Calculated properties

We ran r2SCAN+D4 on Rb2CaZn2Se3S (Cm) and found that its unit-cell volume (18 atoms) is 486.9 Å³ and its volume per atom is 27.05 Å³.
We ran DFT (r2SCAN) on MgSnN2 (R-3m) and found that its unit-cell volume (hexagonal axes, 12 atoms) is 134.5 Å³.
When Ti3WB6 (Amm2) is calculated with DFT (r2SCAN), the unit-cell volume (20 atoms) is 184.0 Å³.
We ran DFT (r2SCAN) on Sc4CuPd3 (P4/mmm) and found that its unit-cell volume (Z = 1) is 141.0 Å³ and its volume per atom is 17.63 Å³.
When Ca10(AsO4)6S (P-3) is calculated with DFT (r2SCAN), the unit-cell volume is 570.3 Å³, the number of formula units Z is 1 and the volume per atom is 13.91 Å³.
When SnSi3Ge4 (P-43m) is calculated with PET-OMat-S (machine-learned potential), the unit-cell volume is 189.8 Å³ and the number of formula units Z is 1.
We ran HSE06+D3 on Mg2Ga2Se5 (P-3m1) and found that its unit-cell volume is 200.6 Å³ and its number of formula units Z is 1.
When Hg5Mg2S7 (R-3m) is calculated with DFT-PBEsol, the unit-cell volume (hexagonal axes) is 824.5 Å³ and the number of formula units Z is 3.
When LaY3Lu2N6 (C2) is calculated with DFT (r2SCAN), the unit-cell volume is 357.0 Å³ and the number of atoms in the cell is 24.
We ran hybrid DFT (HSE06) on Ta4Ge3Sn (Pm) and found that its unit-cell volume (8 atoms) is 151.7 Å³.
We ran DFT (r2SCAN) on NaAg2Y3F12 (P3) and found that its unit-cell volume (18 atoms) is 225.7 Å³.
We ran SevenNet-l3i5 (machine-learned potential) on CsHClF (Ima2) and found that its unit-cell volume is 425.8 Å³, its number of atoms in the cell is 16 and its volume per atom is 26.61 Å³.
We ran PET-MAD-S 1.6 (machine-learned potential) on Ba2AsH (P4/nmm) and found that its unit-cell volume (Z = 2) is 230.9 Å³.
When LuRu2Si2 (I4/mmm) is calculated with DFT-PBEsol, the unit-cell volume is 159.1 Å³ and the number of atoms in the cell is 10.
When CdLa2SiO6 (R-3) is calculated with DFT (r2SCAN), the unit-cell volume (hexagonal axes) is 369.8 Å³, the number of atoms in the cell is 30 and the volume per atom is 12.33 Å³.
We ran r2SCAN+rVV10 on Mg(SH)I (P63mc) and found that its unit-cell volume is 181.7 Å³ and its number of formula units Z is 2.